DFT results

When SnZr3C2 [P63/mmc, hexagonal] is calculated with r2SCAN, the mean interband ε2 from 800 to 2500 nm is 25.

When Nb3AlN [Cmcm] is calculated with r2SCAN, the mean interband ε2 from 800 to 2500 nm is 36.

We ran r2SCAN+rVV10 on La6SbSe5 [C2/m, monoclinic] and found that its mean interband ε2 from 800 to 2500 nm is 4.6.

We ran r2SCAN+rVV10 on Bi8Ni3Y4 [P-4m2, tetragonal] and found that its mean interband ε2 from 800 to 2500 nm is 35.

When ZrAu5 [C2/m] is calculated with r2SCAN, the mean interband ε2 from 800 to 2500 nm is 28.

When Rh2ScSb [P4/mmm, tetragonal] is calculated with r2SCAN, the mean interband ε2 from 800 to 2500 nm is 23.

When AuPd6Mg2 [P42/mnm, tetragonal] is calculated with r2SCAN, the mean interband ε2 from 800 to 2500 nm is 45.

When Ga8Pd3Y3 [Immm, orthorhombic] is calculated with r2SCAN, the mean interband ε2 from 800 to 2500 nm is 33.

When Ru2V5 [C2/m, monoclinic] is calculated with r2SCAN, the mean interband ε2 from 800 to 2500 nm is 47.

We ran r2SCAN on CuZr3Hf3Sb2 [P-62m, hexagonal] and found that its mean interband ε2 from 800 to 2500 nm is 30.

We ran r2SCAN on La2WC2 [P42/mnm] and found that its mean interband ε2 from 800 to 2500 nm is 30.

When PtRhLa [P-6m2, hexagonal] is calculated with r2SCAN, the mean interband ε2 from 800 to 2500 nm is 24.

We ran r2SCAN on Mg4Ir2AlSi [P-6m2] and found that its mean interband ε2 from 800 to 2500 nm is 11.

When Ti2AgAl [P4/mmm] is calculated with r2SCAN, the mean interband ε2 from 800 to 2500 nm is 32.

We ran r2SCAN+rVV10 on GaY3Te2 [Immm, orthorhombic] and found that its mean interband ε2 from 800 to 2500 nm is 18.

When FeIr6Ga [P4/mmm] is calculated with r2SCAN, the mean interband ε2 from 800 to 2500 nm is 66.

We ran r2SCAN on Pd6HfGe [Cmmm, orthorhombic] and found that its mean interband ε2 from 800 to 2500 nm is 30.

When Zn3NbHf4 [P4/mmm, tetragonal] is calculated with r2SCAN, the mean interband ε2 from 800 to 2500 nm is 31.

We ran r2SCAN on Cd2Au4Ca [I4/mmm, tetragonal] and found that its mean interband ε2 from 800 to 2500 nm is 32.

When Al3Zn2Zr3 [Cmcm, orthorhombic] is calculated with r2SCAN, the mean interband ε2 from 800 to 2500 nm is 36.

When Ba2Pt3Ga [Pmm2] is calculated with r2SCAN, the mean interband ε2 from 800 to 2500 nm is 20.

When Sn4Na9 [P63/mmc, hexagonal] is calculated with r2SCAN, the mean interband ε2 from 800 to 2500 nm is 11.

When Bi2AuPd5 [Pmma, orthorhombic] is calculated with r2SCAN, the mean interband ε2 from 800 to 2500 nm is 36.

When MoTi4C4 [I4/m, tetragonal] is calculated with r2SCAN, the mean interband ε2 from 800 to 2500 nm is 29.